Simulation summary

formula  space group  case  functional  drift mobility μ_d at T = 300 K [cm²/(V s)]  weighted mobility (T = 300 K) [cm²/(V s)]  carrier diffusion coefficient at 300 K [cm²/s]  momentum relaxation time at 300 K [fs]  relative contribution of the acoustic branches to electrical resistivity (nearest 5%)  transport effective mass at 300 K [m0]
Zn4TeSe3  P-43m  electrons  PBEsol on HSE06 bands  790  43  20  69  0.00  0.15
cubic CdSe  F-43m  valence-band holes  PBEsol on HSE06 bands with spin–orbit coupling  58  66  1.5  24  10  0.73